Simulation summary

1. rhombohedral sodium hydrogen fluoride [R-3m]: r2SCAN unit cell volume (hexagonal axes) 137.1 Å³, number of formula units Z 3
2. B3 zinc(II) oxide: rigid-ion Morse (force field) cell volume V (Z = 4) 93.24 Å³, volume per atom 11.66 Å³